Computed values

Within r²SCAN shifted to the HSE06 gap, BaAg2GaF8 [P-1] is found to have a refractive index n (λ → ∞) of 2.30, a high-frequency relative permittivity of 5.31, a n(589 nm) of 1.44, a long-wavelength birefringence of 1.591, a birefringence (λ = 589 nm) of 0.575 and a photon energy at which the direct absorption coefficient reaches 1 μm⁻¹ of 0.81 eV.
Sr2Pb2SmCu3O8 [P4/mmm] was studied in r²SCAN shifted to the HSE06 gap, where its refractive index n (λ → ∞) equals 2.42, its high-frequency relative permittivity equals 5.84, its n(589 nm) equals 2.66, its long-wavelength birefringence equals 0.160, its birefringence (λ = 589 nm) equals 0.255 and its photon energy at which the direct absorption coefficient reaches 1 μm⁻¹ equals 2.27 eV.
SrRuF5 [C2/c] was studied in r²SCAN shifted to the HSE06 gap, where its refractive index n (λ → ∞) equals 1.55, its high-frequency relative permittivity equals 2.40, its n(589 nm) equals 1.58, its long-wavelength birefringence equals 0.058, its birefringence (λ = 589 nm) equals 0.088 and its photon energy at which the direct absorption coefficient reaches 1 μm⁻¹ equals 2.71 eV.
CsTlGeOSe2 [C2/m] was studied in r²SCAN+rVV10 shifted to the HSE06 gap, where its refractive index n (λ → ∞) equals 2.25, its high-frequency relative permittivity equals 5.05, its n(589 nm) equals 2.39, its long-wavelength birefringence equals 0.220, its birefringence (λ = 589 nm) equals 0.251 and its Abbe number equals 11.
Within r²SCAN+rVV10 shifted to the HSE06 gap, C16H18 [C2/c] is found to have a refractive index n (λ → ∞) of 1.78, a high-frequency relative permittivity of 3.17, a n(589 nm) of 1.82, a long-wavelength birefringence of 0.234, a birefringence (λ = 589 nm) of 0.265 and an Abbe number of 24.
LiZrPdTl [F-43m] was studied in r²SCAN shifted to the HSE06 gap, where its refractive index n (λ → ∞) equals 4.53, its high-frequency relative permittivity equals 20.5, its n(589 nm) equals 4.55, its photon energy at which the direct absorption coefficient reaches 1 μm⁻¹ equals 1.46 eV, its calculated optical absorption onset relative to Eg equals 0.73 eV and its photon energy at which the direct absorption coefficient reaches 10 μm⁻¹ equals 1.54 eV.
Within r²SCAN+rVV10 shifted to the HSE06 gap, K2TlGaI4 [P2/m] is found to have a refractive index n (λ → ∞) of 2.06, a high-frequency relative permittivity of 4.23, a n(589 nm) of 2.15, a long-wavelength birefringence of 0.017, a birefringence (λ = 589 nm) of 0.022 and an Abbe number of 15.
Sr6Mg7H26 [C2/m] was studied in r²SCAN shifted to the HSE06 gap, where its refractive index n (λ → ∞) equals 1.93, its high-frequency relative permittivity equals 3.74, its n(589 nm) equals 2.00, its long-wavelength birefringence equals 0.013, its birefringence (λ = 589 nm) equals 0.015 and its Abbe number equals 20.
Sr2Mn(CO3)F5 [P21/c] was studied in r²SCAN+U shifted to the HSE06 gap, where its refractive index n (λ → ∞) equals 1.58, its high-frequency relative permittivity equals 2.50, its n(589 nm) equals 1.60, its long-wavelength birefringence equals 0.167, its birefringence (λ = 589 nm) equals 0.190 and its Abbe number equals 36.
Within r²SCAN shifted to the HSE06 gap, CuHgPuO5 [C2/c] is found to have a refractive index n (λ → ∞) of 2.33, a high-frequency relative permittivity of 5.45, a n(589 nm) of 2.60, a long-wavelength birefringence of 0.280, a birefringence (λ = 589 nm) of 0.383 and a photon energy at which the direct absorption coefficient reaches 1 μm⁻¹ of 2.40 eV.
Li2Fe3SbO8 [P63mc] was studied in r²SCAN+U shifted to the HSE06 gap, where its refractive index n (λ → ∞) equals 2.05, its high-frequency relative permittivity equals 4.20, its n(589 nm) equals 2.13, its long-wavelength birefringence equals 0.051, its birefringence (λ = 589 nm) equals 0.066 and its Abbe number equals 17.
TlYHgF6 [P312] was studied in r²SCAN shifted to the HSE06 gap, where its refractive index n (λ → ∞) equals 1.60, its high-frequency relative permittivity equals 2.55, its n(589 nm) equals 1.62, its long-wavelength birefringence equals 0.028, its birefringence (λ = 589 nm) equals 0.028 and its Abbe number equals 32.
Ta3Br7 [Cmce] was studied in r²SCAN+rVV10 shifted to the HSE06 gap, where its refractive index n (λ → ∞) equals 2.65, its high-frequency relative permittivity equals 7.03, its n(589 nm) equals 3.42, its long-wavelength birefringence equals 0.088, its birefringence (λ = 589 nm) equals 3.018 and its photon energy at which the direct absorption coefficient reaches 1 μm⁻¹ equals 1.74 eV.
BaHf2O5 [C2/m] was studied in r²SCAN shifted to the HSE06 gap, where its refractive index n (λ → ∞) equals 1.95, its high-frequency relative permittivity equals 3.78, its n(589 nm) equals 1.98, its long-wavelength birefringence equals 0.014, its birefringence (λ = 589 nm) equals 0.015 and its Abbe number equals 45.
Within r²SCAN shifted to the HSE06 gap with spin–orbit coupling, Be2(BO3)I [R-3c] is found to have a refractive index n (λ → ∞) of 1.78, a high-frequency relative permittivity of 3.16, a n(589 nm) of 1.81, a long-wavelength birefringence of 0.141, a birefringence (λ = 589 nm) of 0.156 and an Abbe number of 35.
Na3DyTm2Te6 [C2/m] was studied in r²SCAN+rVV10 shifted to the HSE06 gap, where its refractive index n (λ → ∞) equals 2.60, its high-frequency relative permittivity equals 6.79, its n(589 nm) equals 2.91, its long-wavelength birefringence equals 0.171, its birefringence (λ = 589 nm) equals 0.301 and its photon energy at which the direct absorption coefficient reaches 1 μm⁻¹ equals 2.97 eV.